* Ca2HfZrP4 (space group P2/m): r²SCAN D(EF) with spin-orbit interaction 0.11 per eV per atom, cohesive energy including spin-orbit coupling 5.13 eV per atom
* calcium scandate (space group Pnma), T/K = 600: r²SCAN a-axis lattice thermal conductivity 2.7 W/mK, lattice thermal conductivity along the b axis 5.6 W/mK, lattice thermal conductivity along [001] 2.8 W/mK
* K2NaIrH6 (space group Fm-3m), +1.6% (110) biaxial strain: PET-MAD-S 1.6 (machine-learned potential) E(ε) − E(0) 1.386 meV/atom, average in-plane stress (tensile positive) 1.015 GPa
* Zr2AuIn (space group I4/mmm): r²SCAN Re(ε) at 633 nm 0.21, imaginary part of the relative permittivity at 633 nm 11
* CuCo4O5 (space group P-1): r2SCAN+U+rVV10 magnetization M 0.00 Bohr magnetons per atom
* TlNbV2O8 (space group Pnma): r²SCAN hull distance 0.0 meV/atom, cohesive energy (E_coh) 5.86 eV per atom, density ρ 4.71 g/cm3, ΔEf with SOC -2.460 eV per atom
* LiPtIn2 (space group Fm-3m): r²SCAN shear modulus 36 GPa, modulus of elasticity in tension 96 GPa
* CdGa2Cl4 (space group Pbam): r2SCAN+rVV10 shifted to the HSE06 gap index of refraction for a-polarized light (589 nm) 2.15, b-axis refractive index at 589 nm 2.09, n (E ∥ c, λ = 589 nm) 2.15